First-principles data

| formula | space group | functional | VB1–VB2 splitting [eV] |
|---|---|---|---|
| C11H11NO4S | P-1 | r²SCAN+rVV10 | 0.21 |